Sc2TaRh3 (space group Cmmm); DFT-r2SCAN; energy above the ground-state hull 73 meV atom⁻¹; atomization energy per atom 6.21 eV/atom; DOS at EF 0.74 per eV per atom; unrenormalised electronic heat capacity coefficient 10.38 mJ/(mol K²); mass density 9.74 g/cm3; formation energy with SOC -0.820 eV/atom
Sr2Ga3 (space group Fdd2); DFT-r2SCAN; energy above the ground-state hull 98 meV atom⁻¹; atomization energy per atom 2.89 eV/atom; DOS at EF 0.54 per eV per atom; unrenormalised electronic heat capacity coefficient 6.35 mJ/(mol K²); mass density 4.87 g/cm3
amorphous Si43N27H21C9 at 2.401 g/cm³; r²SCAN+rVV10 (remark: a learned potential made the glass); phonon entropy Sph (T = 300 K) 1.30 k_B per atom; zero-point vibrational energy (ZPVE) 129 meV atom⁻¹
tetragonal CuAu₅ (space group P4/mmm, #123); DFT-r2SCAN; energy above the ground-state hull 1 meV atom⁻¹; atomization energy per atom 3.52 eV/atom; DOS at EF 0.28 per eV per atom; unrenormalised electronic heat capacity coefficient 3.96 mJ/(mol K²); mass density 17.54 g/cm3; formation energy with SOC -0.024 eV/atom
Er2Mg2Ru (space group I4/mmm); DFT-r2SCAN; energy above the ground-state hull 0.0 meV atom⁻¹; DOS at EF 0.46 per eV per atom; unrenormalised electronic heat capacity coefficient 5.40 mJ/(mol K²); mass density 6.97 g/cm3
triclinic Al₂TiO₅ (space group P1̄, #2); a learned potential, harmonic, at constant volume, without any electrons' part, on a structure that the potential relaxed and DFT didn't; lattice specific heat Cv at 298 K (harmonic phonons, ML potential) 132.0 J/(mol K) [lab value: Al2TiO5 (Cmcm): heat capacity 136.4 J/(mol K) (298 K)]
Ta2W, (001) film, about 10 Å thick, with Ti for the outermost Ta; PBEsol+DMFT; coefficient of the T-linear term in the electronic heat capacity 5.154 mJ/(mol K²)
orthorhombic NiPt (space group Amm2, #38), +0.5% uniaxial strain parallel to [001]; PBEsol+DMFT; coefficient of the T-linear term in the electronic heat capacity 22.44 mJ/(mol K²) [lab value: unstrained Pt0.5Ni0.5 (alloy, disordered fcc, Fm-3m): Sommerfeld coefficient 12.81 mJ/(mol K²) (polycrystal, disordered, low-temperature specific heat)]
monoclinic Ti₅S₈ (space group C2/m, #12); DFT-r2SCAN; energy above the ground-state hull 2 meV atom⁻¹; atomization energy per atom 5.23 eV/atom; DOS at EF 0.39 per eV per atom; unrenormalised electronic heat capacity coefficient 12.1 mJ/(mol K²); mass density 3.49 g/cm3
tetragonal Na₃AuO₂ (space group P4₂/mnm, #136); DFT-r2SCAN; phonon contribution to the entropy (T = 50 K) 21.0 J/(mol K); phonon contribution to the entropy (T = 100 K) 58.8 J/(mol K); phonon contribution to the entropy (T = 200 K) 124.8 J/(mol K); phonon contribution to the entropy (T = 298 K) 174.0 J/(mol K); phonon contribution to the entropy (T = 600 K) 271.2 J/(mol K); phonon contribution to the entropy (T = 1000 K) 345.6 J/(mol K)
orthorhombic SrCaPt₂Zn (space group Imm2, #44); DFT-r2SCAN; energy above the ground-state hull 11 meV atom⁻¹; atomization energy per atom 4.23 eV/atom; DOS at EF 0.43 per eV per atom; unrenormalised electronic heat capacity coefficient 5.05 mJ/(mol K²); mass density 8.75 g/cm3; formation energy with SOC -0.852 eV/atom
YPd2Au5 (space group Pbam); DFT-r2SCAN; energy above the ground-state hull 15 meV atom⁻¹; atomization energy per atom 4.14 eV/atom; DOS at EF 0.26 per eV per atom; unrenormalised electronic heat capacity coefficient 4.88 mJ/(mol K²); mass density 15 g/cm3; formation energy with SOC -0.461 eV/atom
Ru5CoNi2 (space group I4/mmm), at 8 GPa; PBEsol+DMFT; coefficient of the T-linear term in the electronic heat capacity 56.216 mJ/(mol K²)
hexagonal CaRh₆Ge₃Sb (space group P6̄m2, #187); DFT-r2SCAN; energy above the ground-state hull 22 meV atom⁻¹; atomization energy per atom 5.11 eV/atom; DOS at EF 0.32 per eV per atom; unrenormalised electronic heat capacity coefficient 8.2 mJ/(mol K²); mass density 9.33 g/cm3; formation energy with SOC -0.655 eV/atom
Sc2TiGaC (space group P4/mmm); PBEsol+DMFT; coefficient of the T-linear term in the electronic heat capacity 6.600 mJ/(mol K²)
Zr3NbTi2Ge4 (space group Amm2); PBEsol+DMFT; coefficient of the T-linear term in the electronic heat capacity 22.80 mJ/(mol K²)